First-principles data

Compound, Space group, Case, Functional, Result, measured
RbBa2LuSi2O8, C2/c, -, DFT (r2SCAN), volume 15.4 Å³ per atom, -
CsCuMgTe₂, "I4̄m2, tetragonal", element: Cu, "r2SCAN+rVV10, harmonic", "lowest optical phonon at Γ (negative if imaginary) by r2SCAN 56 cm⁻¹; highest phonon at Γ without the LO shift by r2SCAN 287 cm⁻¹; lowest phonon among the waves that double the cell (negative if imaginary) by r2SCAN 32 cm⁻¹; most imaginary phonon (negative, or 0 if there is none) by r2SCAN 0 cm⁻¹; top of the phonon spectrum by r2SCAN 293 cm⁻¹; mean phonon frequency by r2SCAN 112 cm⁻¹", -
CoFe₄MnSi₂, "Pmm2, orthorhombic", -, DFT (r2SCAN), density 7.35 g/cm³; cohesive energy 4.73 eV/atom; states at Fermi level 0.632 per eV per atom, -
antifluorite sodium sulphide, -, -, DFT-PBEsol, shear modulus (Hill average) 18.67 GPa; Young's modulus (Hill average) 46.43 GPa; elastic constant C11 56.61 GPa; elastic constant C12 16.92 GPa; elastic constant C44 17.93 GPa; Poisson's ratio (Hill average) 0.243, "C11 = 81.4 GPa (antifluorite), C12 = 33.4 GPa (antifluorite), C44 = 21.3 GPa (antifluorite)"
CaMoC2, P63/mmc, -, DFT (r2SCAN), net magnetic moment 0.00 μB per atom, -
BiI3, R-3c, -, "r2SCAN+rVV10, with polar phonons by Feynman's polaron", mass of the electrons' large polaron 0.516 mₑ; mass of the holes' large polaron 0.422 mₑ, -
2H-silicon carbide, "P6₃mc, hexagonal", -2.25% biaxial strain in the (10-10) plane, GFN1-xTB (tight binding), lowest optical phonon at the zone centre (negative if imaginary) 226.0 cm⁻¹, -
C₂SiTi, "P3m1, trigonal", "(112̄0) face, 4.9 Å film", DFT-PBEsol, mean distance to the nearest neighbour 1.867 Å; distance between the film's outermost nuclei 3.475 Å; shortest distance between two atoms 1.795 Å, -
β-lithium aluminide, -, at 20 GPa, PET-MAD-S 1.6 (machine-learned potential), volume 12.0 Å³ per atom, -
SSeW, "Cm, monoclinic", "two-dimensional structure, 1 layer", PBE+D3(BJ), cleavage energy 0.55 J/m², -
cubic lithium antimonide, -, -1.6% biaxial strain in the (001) plane, PBEsol+D3(BJ), mean electron effective mass 0.36 electron masses, -
KNaLi12S7, I4mm, -, hybrid DFT (HSE06), calculated least direct gap 4.05 eV, -